DFT results

r2SCAN with HSE06 band edges gives N on Sb's site in TaRuSb (F-43m) (remark: further charges may be stable) an unpaired-spin count for q = -4 of 0.00.